PBEsol predicts that trigonal ordered Ga0.5Al0.5N (P3m1) has a lowest optical phonon frequency at Γ (imaginary shown as negative) of 181.0 1/cm, a mean linear expansion coefficient α at 300 K of 3.331 ×10⁻⁶ K⁻¹, a basal-plane linear expansion coefficient α⊥ at 300 K of 3.440 ×10⁻⁶ K⁻¹, a linear thermal expansivity along c at 300 K of 3.113 ×10⁻⁶ K⁻¹, an overall Grueneisen parameter (T = 300 K) of 0.780 and a heat capacity at constant pressure (300 K) of 33.18 J/(mol K).
r²SCAN predicts that tetragonal Al2CuPt2NiTi2 (P-4m2) has a ΔE_hull of 9 meV per atom, a cohesion energy of 5.36 eV atom⁻¹, a D(EF) of 0.54 per eV per atom, a Sommerfeld parameter γ from the bare DOS at EF of 10.16 mJ/(mol K²), a calculated density of 9.74 g/cm^3 and a ΔHf (incl. SOC) of -0.796 eV atom⁻¹.
r²SCAN gives rhombohedral NiV3Nb2 (R-3m) a ΔE_hull of 42 meV per atom, a cohesion energy of 5.36 eV atom⁻¹, a D(EF) of 1.09 per eV per atom, a Sommerfeld parameter γ from the bare DOS at EF of 15.42 mJ/(mol K²) and a calculated density of 7.60 g/cm^3.
r²SCAN predicts that double perovskite La2LiSbO6 has a Cv (T = 50 K) of 35 J/(mol K), a Cv (T = 100 K) of 88 J/(mol K), a Cv (T = 200 K) of 162 J/(mol K), a Cv (T = 298 K) of 199 J/(mol K), a Cv (T = 600 K) of 234 J/(mol K) and a Cv (T = 1000 K) of 244 J/(mol K).